{"formula": "LiLa₂CuO₂S₂", "sg": "P4̄m2, tetragonal", "xc": "DFT (r2SCAN)", "E_hull [meV/atom]": 0.0, "E_coh [eV atom⁻¹]": 5.62, "crystal density [g/cm^3]": 5.39}
{"formula": "cobalt gallium germanide (Co₂GaGe)", "sg": "Fm3̄m, cubic", "xc": "PBEsol+DMFT", "max. long-lived d moment (PM state) [μ_B]": 0.343, "largest instantaneous d-electron local moment [μ_B]": 1.371, "quasiparticle mass renormalization": 1.638}
{"formula": "Sr-Ir-Cu compound SrIrCu", "sg": "Imma, orthorhombic", "xc": "DFT (r2SCAN)", "avg. Bader charge (Sr) [e]": 1.28, "avg. Bader charge (Ir) [e]": -1.08, "avg. Bader charge (Cu) [e]": -0.20}
{"formula": "TiPt₂S₅Se", "sg": "P3m1, trigonal", "case": "substitutional arsenic on the selenium site (As_Se), 1 in 4", "xc": "HSE06+D3(BJ)", "remark": "doubtful: it includes the strain energy of another functional's geometry", "ΔE_sub [eV]": 1.7}
{"formula": "palladium silver phosphide (Pd₇AgP₂)", "sg": "I4/mmm, tetragonal", "xc": "DFT (r2SCAN)", "cell volume per atom [A^3/atom]": 15}
{"formula": "Cu-Al-Ga compound Cu₆AlGa", "sg": "P6̄m2, hexagonal", "xc": "r2SCAN+SOC", "N(E) within ~0.2 eV of EF [states/eV per atom]": 0.296}
{"formula": "V-Sn compound VSn₂", "sg": "I4/mcm, tetragonal", "xc": "DFT (r2SCAN)", "electron occupation of the 3d subshell per vanadium atom": 4.0, "vanadium 3d band centre (filled states only, Fermi level at zero) [eV]": -1.47, "electron occupation of the 5s subshell per tin atom": 1.5, "tin 5s band centre (filled states only, Fermi level at zero) [eV]": -7.01, "electron occupation of the 5p subshell per tin atom": 2.6, "tin 5p band centre (filled states only, Fermi level at zero) [eV]": -3.04}
{"formula": "HoRh (110) [Pm3̄m] on RuSi (110) [P2₁3]", "xc": "r2SCAN+rVV10", "shortest nearest-neighbour distance across the interface [Å]": 2.26, "interface dipole [eV]": -1.47}
{"formula": "thallium barium cerium selenide (Tl₂BaCeSe₄)", "sg": "P2/m, monoclinic", "xc": "r2SCAN+rVV10", "electron occupation of the 4f subshell per cerium atom": 1.0, "VBM-referenced center of mass of the occupied Ce 4f partial DOS [eV]": -1.20, "electron occupation of the 4p subshell per selenium atom": 4.7, "VBM-referenced center of mass of the occupied Se 4p partial DOS [eV]": -1.98}
{"formula": "zirconium titanium selenide (Zr₂TiSe₆)", "sg": "C2/m, monoclinic", "case": "mobile holes (h⁺)", "xc": "HSE06 + SOC", "thermoelectric power at 300 K and a carrier density of 1e+18 cm⁻³ [μV K⁻¹]": 393, "thermoelectric power at 300 K and a carrier density of 1e+19 cm⁻³ [μV K⁻¹]": 214, "thermoelectric power at 300 K and a carrier density of 1e+20 cm⁻³ [μV K⁻¹]": 95, "thermoelectric power at 300 K and a carrier density of 1e+21 cm⁻³ [μV K⁻¹]": 27}
{"formula": "monoclinic Li₂TiO₃", "case": "mobile holes (h⁺)", "xc": "r2SCAN + SOC", "thermoelectric power at 900 K and a carrier density of 1e+18 cm⁻³ [μV K⁻¹]": 846, "thermoelectric power at 900 K and a carrier density of 1e+19 cm⁻³ [μV K⁻¹]": 648, "thermoelectric power at 900 K and a carrier density of 1e+20 cm⁻³ [μV K⁻¹]": 450, "thermoelectric power at 900 K and a carrier density of 1e+21 cm⁻³ [μV K⁻¹]": 256}
{"formula": "Ni₃OF₅", "sg": "P1, triclinic", "xc": "r2SCAN+U shifted to the HSE06 gap", "RI at 589 nm (27° from the c axis)": 1.71, "n (λ = 589 nm, E at 46° to b)": 1.71, "index of refraction at 589 nm along a principal axis tilted 53° from a": 1.76}
{"formula": "rubidium nickel lead oxide (Rb₂NiPbO₄)", "sg": "P2/m, monoclinic", "xc": "DFT (PBEsol)", "remark": "doubtful: the gap is so narrow that the bands may be inverted", "reciprocal of the direction-averaged inverse hole effective mass [m₀]": 1.449}
{"formula": "terbium rhodium boride (TbRh₃B)", "sg": "Pm3̄m, cubic", "xc": "DFT (r2SCAN)", "μ_net without 4f moments [μB per formula unit]": 0.53, "magnetic polarization J with 4f moments omitted [T]": 0.085, "percentage spin polarisation at EF without 4f moments": 0.00}
{"formula": "Rb₂MoI₅Br", "sg": "Fmm2, orthorhombic", "xc": "r2SCAN+U+rVV10", "magnetization M [Bohr magnetons per atom]": 0.0}
{"formula": "Pr₆N₃S₄Cl", "sg": "Pnma, orthorhombic", "xc": "DFT (r2SCAN)", "density of states effective mass for electrons [m₀]": 1.5, "NC (300 K) [per cm³]": 4.6e+19, "energy distance from the lowest conduction band to the next [eV]": 0.00, "hole mass [m₀]": 6.5, "mdh* [m₀]": 8.4, "Nv at 300 K [per cm³]": 6.1e+20}
{"formula": "iridium tin telluride (IrSnTe₄)", "sg": "C2/m, monoclinic", "xc": "DFT-LDA", "formation energy [eV atom⁻¹]": -0.2}
{"formula": "vacancy-ordered double perovskite Rb₂TiBr₆", "xc": "r2SCAN+rVV10", "∂Eg/∂p [meV/GPa]": -42.8, "computed band-gap deformation potential dE_g/d ln V [eV]": 0.75, "computed direct band gap deformation potential ∂Eg,dir/∂ln V [eV]": 0.67, "bulk modulus of elasticity [GPa]": 17.6}
{"formula": "Ta-Cu-Pt-Al compound Ta₄CuPtAl₄", "sg": "Amm2, orthorhombic", "xc": "hybrid DFT (HSE06)", "incompressibility [GPa]": 174}
{"formula": "tantalum phosphide (TaP₂)", "sg": "C2/m, monoclinic", "case": "(201̄) facet", "xc": "DFT (r2SCAN)", "work function φ [eV]": 5.3}
{"formula": "lithium magnesium mercury fluoride (Li₂MgHgF₆)", "sg": "R3, rhombohedral", "case": "+3% uniaxial strain along [0001], other dimensions held", "xc": "HSE06+BSE", "binding energy of the first direct exciton [eV]": 1.488, "optical gap (lowest bright exciton) [eV]": 3.607, "refractive index at 589 nm including excitonic effects": 1.632}
{"formula": "barium copper fluoride (BaCuF₅)", "sg": "C2/m, monoclinic", "xc": "DFT (r2SCAN)", "avg. Bader charge (Ba) [e]": 1.75, "avg. Bader charge (Cu) [e]": 1.73, "avg. Bader charge (F) [e]": -0.70}
{"formula": "C12H20O5", "sg": "C2", "xc": "r2SCAN+rVV10", "me* [m₀]": 6.60}
{"formula": "BiPS₄", "sg": "Ibca, orthorhombic", "xc": "DFT-LDA", "computed minimum direct band gap [eV]": 1.27}
{"formula": "samarium lutetium oxide (SmLuO₃)", "sg": "Pnma, orthorhombic", "xc": "hybrid DFT (HSE06)", "remark": "4f levels left out", "computed minimum direct band gap [eV]": 6.15}
{"formula": "francium lead chloride (FrPb₂Cl₅)", "sg": "I4/mcm, tetragonal", "xc": "r2SCAN+rVV10", "avg. Bader charge (Fr) [e]": 0.89, "avg. Bader charge (Pb) [e]": 1.32, "avg. Bader charge (Cl) [e]": -0.71}
{"formula": "Mg-Au-In compound Mg₄AuIn", "sg": "Pmmm, orthorhombic", "xc": "DFT (r2SCAN)", "second-order elastic constant C44 [GPa]": 40.0, "second-order elastic constant C55 [GPa]": 15.8, "second-order elastic constant C66 [GPa]": 25.2}
{"formula": "RhPt2", "sg": "I4/mmm", "xc": "DFT (r2SCAN)", "magnetic moment at the Rh site [μ_B]": 1.17, "magnetic moment at the Pt site [μ_B]": 0.45}
{"formula": "niobium manganese silicide (Nb₂Mn₃Si)", "sg": "P6₃/mmc, hexagonal", "xc": "DFT (r2SCAN)", "ħω_p [eV]": 2.60, "√⟨v_F²⟩ [×10⁵ m/s]": 1.98, "λ × ρ0 [×10⁻¹⁶ Ω m²]": 15.9, "min. plasma freq. [eV]": 2.52, "ωp,max [eV]": 2.64, "electrical resistivity times electron mean free path (ρ·λ) for transport along the best axis [×10⁻¹⁶ Ω m²]": 15.6}
{"formula": "Mg₂SiTe₄", "sg": "I4̄2m, tetragonal", "xc": "hybrid DFT (HSE06)", "computed minimum direct band gap [eV]": 2.69, "computed fundamental gap including spin–orbit effects [eV]": 2.16, "computed minimum direct band gap with spin-orbit coupling [eV]": 2.64}
{"formula": "Cs₈NaYZr₃As₈", "sg": "P222, orthorhombic", "xc": "an independent-particle absorption spectrum (r2SCAN, shifted to HSE06's gap)", "computed absorption onset offset E_onset − Eg [eV]": 0.04}
{"formula": "Y-Pd-Al compound Y₃Pd₂Al₇", "sg": "R3̄m, rhombohedral", "xc": "DFT (r2SCAN)", "incompressibility [GPa]": 100}